Compound  Symmetry  System  Theory  Result
Au₂CuMg₈  #71  -  r2SCAN  interband ε_2 at 0.5 eV 93; interband ε_2 at 0.75 eV 61; interband ε_2 at 1 eV 35; interband ε_2 at 1.25 eV 24; interband ε_2 at 1.5 eV 19; interband ε_2 at 2 eV 26
LaSiBO₅ stillwellite  #144  at 600 K  r2SCAN  frequency at which the normalised accumulated lattice thermal conductivity reaches 50% 64 cm⁻¹; frequency at which the normalised accumulated lattice thermal conductivity reaches 90% 586 cm⁻¹